| formula | symmetry | case | functional | result |
|---|---|---|---|---|
| rhombohedral NdAl3(BO3)4 | - | - | r2SCAN | C11 400 GPa; C12 210 GPa; C13 104 GPa; C33 257 GPa; C44 74.5 GPa; C14 22.6 GPa |
| YSe2 | P21/c, no. 14 | (001) facet, YSe2 termination above YSe2 | r2SCAN | E_surf 0.58 J/m2 |
| YRuAl | Pnma | - | r2SCAN | mean atomic volume 18.8 Å³ per atom |
| FePSe | P21/c | (100) surface, ending in Se over Fe | r2SCAN | E_surf 0.56 J/m2 |